Computed values

## In2SbTe (P4/mmm)
Eliashberg theory (on r²SCAN's linear response, with PBEsol's spin-orbit correction) results
Sommerfeld coefficient γ in r2SCAN, with any correction for spin-orbit coupling: 5.26 mJ/(mol K²)
superconducting temperature by anisotropic Eliashberg theory in r2SCAN, with any correction for spin-orbit coupling: 2.1 K
electron-phonon coupling λ: 0.64
superconducting temperature by isotropic Eliashberg theory: 2.0 K
spread of the superconducting gap over the Fermi surface in r2SCAN, with any correction for spin-orbit coupling: 60 %
London penetration depth without defects in r2SCAN, with any correction for spin-orbit coupling: 43 nm

## tetragonal BaPtIn6 (No. 123)
Eliashberg theory (on r²SCAN's linear response, with PBEsol's spin-orbit correction) results
Sommerfeld coefficient γ in r2SCAN, with any correction for spin-orbit coupling: 7.89 mJ/(mol K²)
superconducting temperature by anisotropic Eliashberg theory in r2SCAN, with any correction for spin-orbit coupling: 0.0 K
electron-phonon coupling λ: 0.36
superconducting temperature by isotropic Eliashberg theory: 0.0 K
product of λ and the phonons' mean square energy in r2SCAN, with any correction for spin-orbit coupling: 46 meV²
logarithmic mean energy of the phonons that couple in r2SCAN, with any correction for spin-orbit coupling: 9.1 meV

## cubic MgCu3H (No. 221), spin-orbit: if heavy
r²SCAN with the coupling to phonons results
Sommerfeld coefficient γ in r2SCAN, with any correction for spin-orbit coupling: 6.96 mJ/(mol K²)

## Zr2Nb2Zn (I4/mmm), spin-orbit: if heavy
r²SCAN with the coupling to phonons results
Sommerfeld coefficient γ in r2SCAN, with any correction for spin-orbit coupling: 28.31 mJ/(mol K²)

## Zr3SnC (Cmcm)
Eliashberg theory (on r²SCAN's linear response, with PBEsol's spin-orbit correction) results
Sommerfeld coefficient γ in r2SCAN, with any correction for spin-orbit coupling: 7.27 mJ/(mol K²)
superconducting temperature by anisotropic Eliashberg theory in r2SCAN, with any correction for spin-orbit coupling: 0.0 K
electron-phonon coupling λ: 0.34
superconducting temperature by isotropic Eliashberg theory: 0.0 K
product of λ and the phonons' mean square energy in r2SCAN, with any correction for spin-orbit coupling: 258 meV²
logarithmic mean energy of the phonons that couple in r2SCAN, with any correction for spin-orbit coupling: 19.3 meV

## rhombohedral Ti5C4N (No. 166)
r²SCAN with the coupling to phonons results
Sommerfeld coefficient γ in r2SCAN, with any correction for spin-orbit coupling: 6.96 mJ/(mol K²)

## L21 ScPd2In
r²SCAN with the coupling to phonons results
Sommerfeld coefficient γ in r2SCAN, with any correction for spin-orbit coupling: 6.51 mJ/(mol K²)

## rhombohedral InGeO2 (No. 160)
r²SCAN with the coupling to phonons results
Sommerfeld coefficient γ in r2SCAN, with any correction for spin-orbit coupling: 3.42 mJ/(mol K²)